DFT results

| Compound | Space group | System | Theory | Result |
|---|---|---|---|---|
| O<sub>17</sub>P<sub>6</sub>Sr<sub>2</sub> | P2<sub>1</sub> | - | HSE | theoretical least direct gap 7.49 eV; theoretical band gap with spin-orbit coupling 7.49 eV |
| KAgCoCl6 | C2 | - | r2SCAN+U+rVV10 | hole mass (along b) 4.5 m_e; hole mass (along a) 4.7 m_e |
| Na3Cd2In9 | Immm | (110) surface | r2SCAN+rVV10 | surface energy 0.63 J/m2 |
| Ba<sub>2</sub>Cu<sub>5</sub>Si<sub>4</sub> | C2/m | - | r²SCAN | field gradient Vzz (Ba) 11.2 ×10²¹ V/m²; field gradient's asymmetry (Ba) 0.26; quadrupole coupling size (Ba) 63.7 MHz; highest NQR line (Ba) 32.2 MHz |
| CuAgIn | Pnma | - | r²SCAN | interband ε2 (3 eV) 8.1; interband ε2 (5 eV) 3.6 |
| BiCr<sub>2</sub>O<sub>6</sub>Sc | R3 | - | r2SCAN+U | hole mass (in the ab plane) 8.7 m_e; hole mass (along c) 2.5 m_e |
| B<sub>2</sub>Be<sub>3</sub>Mo<sub>2</sub> | C2/m | - | r²SCAN | resistivity times mean free path along worst axis 19.8 ×10⁻¹⁶ Ω m² |
| As<sub>2</sub>BaSc<sub>2</sub> | I4/mmm | - | r²SCAN | resistivity from phonons at 300 K (in the basal plane) 81.58 μΩ cm; resistivity from phonons at 300 K (along c) 145.5 μΩ cm; electron-phonon coupling constant λ 0.573; electrons' mean free path at 300 K 2.193 nm |